DFT results

Within r2SCAN, a (10-11)-oriented SrMgAu2Ga2 surface (P-3m1, #164) (terminated by a half layer of Mg over Au) is found to have an outward relaxation of surface Mg atoms relative to the slab center of -0.18 Å.
The (110) surface of PbTiO3 (P2/c) (ending in O over PbTi) was studied in r2SCAN, where its outward relaxation of surface O atoms relative to the slab center equals -1.00 Å.
Within r2SCAN, the (001) surface of Ti3P (P42/n) (ending in Ti over Ti and TiP) is found to have an outward relaxation of surface Ti atoms relative to the slab center of -0.07 Å.
a (310)-oriented GaTi8N4 surface (I4/m, #87) (terminated by Ti over Ti) was studied in r2SCAN, where its outward relaxation of surface Ti atoms relative to the slab center equals -0.07 Å.
a (10-11)-oriented Ni3Ir2 surface (R-3m, #166) (terminated by a half layer of Ni over Ni and Ir) was studied in r2SCAN, where its outward relaxation of surface Ni atoms relative to the slab center equals -0.26 Å.
The (10-10) surface of TlBi2 (P6/mmm) (ending in half a plane of Tl over Bi) was studied in r2SCAN+rVV10, where its outward relaxation of surface Tl atoms relative to the slab center equals -0.23 Å.